Crystal, Symmetry, System, Theory, Remark, Result
Li2CsCl3 (lithium cesium chloride), "Immm, No. 71", -, PBEsol, -, average volume per atom 24 Å³ per atom
Ca5Mg4 intermetallic, "I4/mmm, No. 139", -, r²SCAN, -, interband contribution to ε_2 at 0.5 eV 107; interband contribution to ε_2 at 0.75 eV 62; interband contribution to ε_2 at 1 eV 32; interband contribution to ε_2 at 1.25 eV 26; interband contribution to ε_2 at 1.5 eV 15; interband contribution to ε_2 at 2 eV 8.2
Al2CO, "P-4m2, No. 115", +1.5% biaxial strain in the (001) plane, PBEsol on HSE06 bands + spin-orbit coupling, -, "300 K electron mobility averaged over x, y and z 509.6 cm²/(V s); mean mobility of electrons parallel to the strained plane at T = 300 K 303.1 cm²/(V s); electron mobility μ_⊥ (perpendicular to the strained plane, T = 300 K) 922.5 cm²/(V s); μ_h (300 K, directional average) 64.85 cm²/(V s); μ_p (∥ strained plane, avg., 300 K) 90.31 cm²/(V s); mobility of holes along the normal to the strained plane at T = 300 K 13.93 cm²/(V s)"
Fe6AlIn3Si6, P1, -, r²SCAN, doubtful: the gap is so narrow that the bands may be inverted, directionally averaged hole effective mass (harmonic mean) 0.514 m0
WMoCo3Al3 intermetallic, "Pmm2, No. 25", -, HSE06, -, calculated E_gap 0.0 eV
Th2TaNbN6, P21/c, -, r²SCAN, -, energy separation ΔE to the next valence band 0.00 eV
La2Ni5B4, C2/m, -, r²SCAN, -, closest B–B contact distance 1.68 angstrom; shortest Ni–B bond length 2.02 angstrom; shortest La–B bond length 2.89 angstrom
SnHg3Se4 (tin mercury selenide), "I4/mmm, No. 139", -, HLE17, -, electronic density of states near the Fermi level (within about 0.2 eV) 0.246 states/eV per atom
Na6VI8 (sodium vanadium iodide), "Fm-3m, No. 225", -, r2SCAN+U+rVV10, -, electron effective mass m* 2.50 m0
CuAlF4 (copper aluminum fluoride), "P-43m, No. 215", -, PBEsol, doubtful: the cell is unstable against strain in DFT, elastic tensor component C11 63.08 GPa; elastic tensor component C12 59.23 GPa; elastic tensor component C44 -51.58 GPa
Ca5TeSe4, I4/m, at 600 K, r2SCAN+rVV10, -, cubic anharmonic force as a percentage of the harmonic force at classical thermal displacements 26; percentage of the inverse lifetime of heat-carrying phonons due to four-phonon collisions 15; percentage contribution of tunneling to thermal conductivity 7
PrPt2, Fd-3m, -, r2SCAN + spin-orbit coupling, "The undoped crystal's own electrons and holes change the coefficient by 10 μV/K or more up to 10²¹ per cm³ at 300 K, up to 10²¹ at 600 K and up to 10²¹ at 900 K, and the second set's often at heavier doping and lower temperature too. Those values hang on the overlap, and on giving electrons and holes the same relaxation time", undoped electrical conductivity over relaxation time at 300 K 190 ×10¹⁸ per Ω m s; undoped electrical conductivity over relaxation time at 600 K 190 ×10¹⁸ per Ω m s; undoped electrical conductivity over relaxation time at 900 K 190 ×10¹⁸ per Ω m s